Calculated properties

## AlN40Ti36 (No. 75)
r2SCAN results
magnetization M: 0.0 Bohr magnetons per atom

## CoFe3 (No. 71)
r2SCAN results
magnetization M: 2.5 Bohr magnetons per atom
measured: CoFe3 (phase not stated): saturation moment per atom = 2.5 μB (approximate peak value of Fe-Co alloys near this composition)

## C2Cd2Ti3 (No. 166)
SCAN results
magnetization M: 0.0 Bohr magnetons per atom

## NaTl3U2Te6 (C2/m)
r2SCAN+rVV10 results
magnetization M: 0.3 Bohr magnetons per atom